BaSn2 (P-3m1) by DFT-PBE -> unit-cell volume (Z = 1) 109.3 Å³